Calculated properties

Within r²SCAN+rVV10, hexagonal CsGdTe₂ (cesium gadolinium telluride) in P6₃/mmc is found to have an absolute local spin moment on Gd including SOC of 7.01 Bohr magnetons.

Within r²SCAN+rVV10, monoclinic Cs₂CdNp₂Se₆ (cesium cadmium neptunium selenide) in C2/m is found to have an absolute local spin moment on Np including SOC of 2.83 Bohr magnetons.

Within r²SCAN+rVV10, Ba3AgUS6 in R-3c is found to have an absolute local spin moment on U including SOC of 1.07 Bohr magnetons.

Within r²SCAN+U, CsBa2NpO5 in Immm is found to have an absolute local spin moment on Np including SOC of 1.73 Bohr magnetons.